DFT results

We ran r2SCAN on monoclinic CuSc2C2 (C2/m, no. 12) (uniaxial [001] strain of -1%) and found that its unit cell dimension a is 10.33 angstrom, its lattice parameter b is 4.685 angstrom, its lattice parameter c is 6.508 angstrom, its density is 4.295 g cm⁻³, its nearest-neighbor distance averaged over all atoms is 2.034 angstrom and its min. Sc–1NN distance is 2.181 angstrom.